[PET-MAD-S 1.6 (machine-learned potential)] Cd3HgZn3Te7 (space group R3m): volume of the conventional unit cell (hexagonal axes) = 1357 Å³, number of formula units Z = 3, volume per atom = 32.31 Å³
[r²SCAN+U+rVV10] Cl6Hg2In3Ti (space group C2/m, no. 12): unit-cell volume (Z = 2) = 692.6 Å³, volume per atom = 28.86 Å³
[r²SCAN+D3(BJ)+SOC] AgAuCl6Cs2 (space group I4/mmm, no. 139): cell volume = 577.2 Å³, number of formula units Z = 2, volume per atom = 28.86 Å³
[DFT-r2SCAN] Lu2Cu2SrPbS6 (space group Amm2): conventional cell volume (Z = 2) = 504.3 Å³, volume per atom = 21.01 Å³
[EAM (force field)] NiPd (space group P-6m2, no. 187): volume of the conventional unit cell (2 atoms) = 26.54 Å³, volume per atom = 13.27 Å³
[DFT (LDA)] Ga2AlSb3 (space group I-4m2): volume of the unit cell (12 atoms) = 339.9 Å³
[PET-OMat-S (machine-learned potential)] In2GeGa2Te5 (space group R3m): unit cell volume (hexagonal axes, Z = 3) = 852.0 Å³
[DFT-PBEsol] alpha-WB (space group I41/amd): volume of the unit cell = 164.1 Å³, number of atoms in the cell = 16